DFT results

formula; space group; method; ε_elec from r2SCAN
CaCdSi2O6; C2/c; r²SCAN; 3.04
Cs2Ta3ReO12; R3m; r²SCAN; 4.72
Pb3I2Cl4; R-3m; r²SCAN; 4.76
Cs2SrH4; I4/mmm; r²SCAN; 2.95
silver(I) tricyanomethanide (AgC4N3); Fdd2; r²SCAN; 3.11
ordered Rb0.5Na0.5Cu3S2; P-3m1; r²SCAN; 5.56
Ba2ZnN2; I4/mmm; r²SCAN; 6.44
B4P2O11; C2; r²SCAN; 1.99
NdTiNbO6; P2_1/c; r²SCAN; 5.39
TlLu(CO3)2; C2/c; r²SCAN; 3.21
ordered Na0.5Li0.5MgAs; P4/nmm; r²SCAN; 6.62
magnesium disulfate (MgS2O7); P2_1; r²SCAN; 2.26
Cs3HS2O8; C2/m; r²SCAN; 2.40
Tl3BiO3; Cm; r²SCAN; 6.77
PtSiS; Pca2_1; r²SCAN; 13.48
Rb2LiAlF6; Fm-3m; r²SCAN; 2.12